First-principles data

Compound  System  Method  Change in total supercell magnetisation on introducing a vacancy [μB]
wallisite (As<sub>2</sub>CuPbS<sub>5</sub>Tl)  neutral vacancy on the sulfur sublattice (V<sub>S</sub>)  DFT (r2SCAN)  0.00